Computed values

| crystal | symmetry | functional | minimum optical phonon frequency ω_min at the Γ point (imaginary modes negative) [cm^-1] |
|---|---|---|---|
| Al2Ge4O11 | P-1 | rVV10 | 63.03 |